Task: estimate the MACE-MPA-0 (machine-learned potential) result for Ga₂SiSe [Aem2, #39].
Answer: volume of the unit cell 755.1 Å³, number of atoms in the cell 32 and volume per atom 23.60 Å³

Task: estimate the HSE06 result for WTeO₆ [R-3, #148].
Answer: volume of the unit cell (hexagonal axes, 24 atoms) 297.6 Å³